{"compound": "NbTiGe₂Si₂", "space_group": "C2", "method": "MACE-MPA-0 (machine-learned potential)", "unit-cell volume [Å³]": 183.9, "number of formula units Z": 2, "volume per atom [Å³]": 15.33}
{"compound": "Sn₅La₃", "space_group": "Cmcm", "method": "r2SCAN", "unit cell volume (Z = 4) [Å³]": 940.5}
{"compound": "SnFeNbLi", "space_group": "F4̄3m", "method": "PET-OMat-S (machine-learned potential)", "unit cell volume [Å³]": 234.0, "number of formula units Z": 4}
{"compound": "Ag₂Ca₂SeTeF₂", "space_group": "P4mm", "method": "LDA", "cell volume V [Å³]": 144.7, "number of formula units Z": 1}
{"compound": "Ni₃Mo", "space_group": "P4/mmm", "method": "OFR2", "cell volume (Z = 1) [Å³]": 46.46}
{"compound": "Ga₂Co₄NbMg", "space_group": "P4/mmm", "method": "r2SCAN", "conventional cell volume [Å³]": 100.2, "number of atoms in the cell": 8, "volume per atom [Å³]": 12.53}
{"compound": "CsCl-type PdCa", "space_group": "Pm3̄m", "method": "MACE-MPA-0 (machine-learned potential)", "volume of the conventional unit cell (2 atoms) [Å³]": 43.84, "volume per atom [Å³]": 21.92}
{"compound": "PtIr₃Ti₄Ge₄", "space_group": "P4̄3m", "method": "PBEsol", "unit cell volume [Å³]": 205.5, "number of formula units Z": 1, "volume per atom [Å³]": 17.13}
{"compound": "Zn₄Pt₂La", "space_group": "P4₂/mnm", "method": "r2SCAN", "volume of the unit cell [Å³]": 246.0, "number of formula units Z": 2}
{"compound": "AlSrO₂F", "space_group": "P6₃/mmc", "method": "r2SCAN", "conventional cell volume [Å³]": 343.2, "number of atoms in the cell": 30}
{"compound": "SnAuCa", "space_group": "F4̄3m", "method": "r2SCAN", "unit cell volume [Å³]": 312.4, "number of atoms in the cell": 12, "volume per atom [Å³]": 26.03}
{"compound": "PtPdSe4", "space_group": "P21/c", "method": "r2SCAN+rVV10", "unit cell volume (Z = 2) [Å³]": 269.5}
{"compound": "Sn₂Pb₃CdS₆", "space_group": "Pm", "method": "SevenNet-0 (machine-learned potential)", "cell volume V [Å³]": 309.1, "number of formula units Z": 1}
{"compound": "NiScAs", "space_group": "P6₃mc", "method": "r2SCAN", "unit cell volume [Å³]": 92.52, "number of formula units Z": 2}
{"compound": "GaAuMg₆", "space_group": "I4/mmm", "method": "r2SCAN", "cell volume V [Å³]": 319.4, "number of formula units Z": 2, "volume per atom [Å³]": 19.96}
{"compound": "Co₂MoTi₃Si₂Ge", "space_group": "Pm", "method": "r2SCAN", "unit cell volume [Å³]": 123.3, "number of formula units Z": 1}